Simulation summary

## hexagonal V2CSe in P63/mmc
r²SCAN results
total spin moment per formula unit: 0.00 μB